DFT results

When ZrLi2GeSe4 in P2/m, monoclinic is calculated with HSE06, the calculated lowest direct bandgap is 0.72 eV, the bandgap calculated with spin–orbit coupling (SOC) is 0.40 eV and the calculated smallest direct gap including spin–orbit coupling (SOC) is 0.71 eV.
We ran r²SCAN+rVV10 on NpTeCl in Pmmn, orthorhombic and found that its calculated lowest direct bandgap is 1.23 eV and its bandgap calculated with spin–orbit coupling (SOC) is 1.00 eV.